DFT results

reidite-type hafnium orthosilicate
functional: r²SCAN
field gradient Vzz (Hf): 2.60 ×10²¹ V/m²
field gradient's asymmetry (Hf): 0.00
quadrupole coupling size (Hf): 212 MHz
highest NQR line (Hf): 45.4 MHz
field gradient Vzz (Si): 3.34 ×10²¹ V/m²
field gradient's asymmetry (Si): 0.00

Rb<sub>2</sub>ReO<sub>2</sub>F<sub>4</sub> in Cmc2<sub>1</sub>, No. 36
functional: r²SCAN
field gradient Vzz (Re): 16.6 ×10²¹ V/m²
field gradient's asymmetry (Re): 0.82
quadrupole coupling size (Re): 777 MHz
highest NQR line (Re): 212 MHz
field gradient Vzz (O): -1.76 ×10²¹ V/m²
field gradient's asymmetry (O): 0.76

La<sub>5</sub>Ru<sub>3</sub>Al<sub>2</sub> in I2<sub>1</sub>3, No. 199
functional: r²SCAN
field gradient Vzz (Ru): -16.1 ×10²¹ V/m²
field gradient's asymmetry (Ru): 0.78
quadrupole coupling size (Ru): 179 MHz
highest NQR line (Ru): 49.0 MHz
field gradient Vzz (Al): 2.60 ×10²¹ V/m²
field gradient's asymmetry (Al): 0.00

K2VF6 in C2/m
functional: r2SCAN+U
field gradient Vzz (K): -0.31 ×10²¹ V/m²
field gradient's asymmetry (K): 0.90
quadrupole coupling size (K): 0.449 MHz
highest NQR line (K): 0.253 MHz
field gradient Vzz (V): 11.7 ×10²¹ V/m²
field gradient's asymmetry (V): 0.19

Cs<sub>2</sub>RbScBi<sub>2</sub> in Ibam, No. 72
functional: r2SCAN+rVV10
field gradient Vzz (Cs): 7.20 ×10²¹ V/m²
field gradient's asymmetry (Cs): 0.77
quadrupole coupling size (Cs): 0.597 MHz
highest NQR line (Cs): 0.120 MHz
field gradient Vzz (Rb): -7.96 ×10²¹ V/m²
field gradient's asymmetry (Rb): 0.00

NiCr<sub>2</sub>Se<sub>4</sub> in C2/m, No. 12
functional: r²SCAN
field gradient Vzz (Ni): 1.74 ×10²¹ V/m²
field gradient's asymmetry (Ni): 0.76
quadrupole coupling size (Ni): 6.81 MHz
highest NQR line (Ni): 3.72 MHz
field gradient Vzz (Cr): -0.89 ×10²¹ V/m²
field gradient's asymmetry (Cr): 0.09

Mg<sub>2</sub>PdAu<sub>5</sub> in Pbam, No. 55
functional: r²SCAN
field gradient Vzz (Mg): -0.08 ×10²¹ V/m²
field gradient's asymmetry (Mg): 0.96
quadrupole coupling size (Mg): 0.395 MHz
highest NQR line (Mg): 0.105 MHz
field gradient Vzz (Pd): -4.35 ×10²¹ V/m²
field gradient's asymmetry (Pd): 0.06

BiTeI in P3m1
functional: r2SCAN+rVV10
field gradient Vzz (I): 12.3 ×10²¹ V/m²
field gradient's asymmetry (I): 0.00
quadrupole coupling size (I): 205 MHz
highest NQR line (I): 61.5 MHz

β-NiB<sub>4</sub>O<sub>7</sub>
functional: r2SCAN+U
field gradient Vzz (Ni): 9.41 ×10²¹ V/m²
field gradient's asymmetry (Ni): 0.32
quadrupole coupling size (Ni): 36.9 MHz
highest NQR line (Ni): 18.7 MHz

Nb<sub>2</sub>SeSBr<sub>2</sub> in Imm2, No. 44
functional: r²SCAN
field gradient Vzz (Se): -1.68 ×10²¹ V/m²
field gradient's asymmetry (Se): 0.98
field gradient Vzz (S): -2.66 ×10²¹ V/m²
field gradient's asymmetry (S): 0.01
quadrupole coupling size (S): 4.46 MHz
highest NQR line (S): 2.23 MHz

Ba6SnNb4O18 in R-3m
functional: r²SCAN
field gradient Vzz (Sn): 0.84 ×10²¹ V/m²
field gradient's asymmetry (Sn): 0.00

magnesium tungsten oxide in P2/c, No. 13
functional: r²SCAN
field gradient Vzz (Mg): 0.43 ×10²¹ V/m²
field gradient's asymmetry (Mg): 0.22
quadrupole coupling size (Mg): 2.07 MHz
highest NQR line (Mg): 0.616 MHz
field gradient Vzz (W): 22.8 ×10²¹ V/m²
field gradient's asymmetry (W): 0.41

LaNiAs in I4<sub>1</sub>md, No. 109
functional: r²SCAN
field gradient Vzz (La): -4.15 ×10²¹ V/m²
field gradient's asymmetry (La): 0.36
quadrupole coupling size (La): 20.7 MHz
highest NQR line (La): 4.37 MHz
field gradient Vzz (Ni): 8.91 ×10²¹ V/m²
field gradient's asymmetry (Ni): 0.07

MgVCo<sub>2</sub> in P4/mmm, No. 123
functional: r²SCAN
field gradient Vzz (Mg): -0.68 ×10²¹ V/m²
field gradient's asymmetry (Mg): 0.00
quadrupole coupling size (Mg): 3.29 MHz
highest NQR line (Mg): 0.987 MHz
field gradient Vzz (V): 1.94 ×10²¹ V/m²
field gradient's asymmetry (V): 0.00

NaFeF<sub>6</sub> in P4<sub>2</sub>nm, No. 102
functional: r2SCAN+U
field gradient Vzz (Na): -0.187 ×10²¹ V/m²
field gradient's asymmetry (Na): 0.01
quadrupole coupling size (Na): 0.470 MHz
highest NQR line (Na): 0.235 MHz
field gradient Vzz (Fe): 0.02 ×10²¹ V/m²
field gradient's asymmetry (Fe): 0.41

Na<sub>2</sub>BiInS<sub>4</sub> in P2/m, No. 10
functional: r²SCAN
field gradient Vzz (Bi): 2.92 ×10²¹ V/m²
field gradient's asymmetry (Bi): 0.29
quadrupole coupling size (Bi): 29.8 MHz
highest NQR line (Bi): 4.94 MHz
field gradient Vzz (In): 1.42 ×10²¹ V/m²
field gradient's asymmetry (In): 0.21